DFT results

HSE06+D3 predicts that Sr3As4O12I2 (space group P-3, No. 147) has a bulk modulus in HSE06 of 56 GPa, a shear modulus in HSE06 of 32 GPa and a Young's modulus in HSE06 of 80 GPa.